DFT results

With r2SCAN, we obtain for Tl<sub>2</sub>NbV<sub>5</sub>O<sub>16</sub> (P2<sub>1</sub>/m) a cell volume of 723.4 Å³ and a number of formula units Z of 2.
Calculations on Ho<sub>4</sub>Pt<sub>5</sub>Ni<sub>2</sub>Si<sub>2</sub> (Pbam) with PBE yield a cell volume of 460.5 Å³, a number of formula units Z of 2 and a volume per atom of 17.71 Å³.
Calculations on CsCl-type ruthenium monoaluminide with revTPSS yield a cell volume of 26.46 Å³ and a number of atoms in the cell of 2.
Calculations on CaZn<sub>2</sub>O<sub>3</sub> (P31m) with SOGGA yield a cell volume (12 atoms) of 160.9 Å³.
Calculations on Ca2MgOsO6 (Fm-3m) with MACE-MPA-0 (machine-learned potential) yield a cell volume of 484.8 Å³ and a number of atoms in the cell of 40.
With r2SCAN, we obtain for YCrSi<sub>2</sub> (Cmcm) a cell volume (16 atoms) of 283.5 Å³ and a volume per atom of 17.72 Å³.
With r2SCAN, we obtain for In<sub>5</sub>GaAsSb<sub>5</sub> (Cm) a cell volume (24 atoms) of 792.5 Å³.
With r2SCAN, we obtain for V<sub>2</sub>AuGe (P4) a cell volume (72 atoms) of 1095 Å³.
Calculations on Bi<sub>2</sub>Mg<sub>10</sub>Te<sub>7</sub> (P2<sub>1</sub>) with r2SCAN+rVV10 yield a cell volume of 1239 Å³, a number of atoms in the cell of 38 and a volume per atom of 32.60 Å³.
Calculations on TaOs (Pmma) with r2SCAN yield a cell volume (4 atoms) of 64.08 Å³ and a volume per atom of 16.02 Å³.
With r2SCAN, we obtain for ordered Sr<sub>0.5</sub>Ca<sub>0.5</sub>Ga (Amm2) a cell volume (8 atoms) of 231.6 Å³.
With r2SCAN, we obtain for Zr<sub>2</sub>Ni<sub>3</sub> (Fdd2) a cell volume of 601.6 Å³ and a number of atoms in the cell of 40.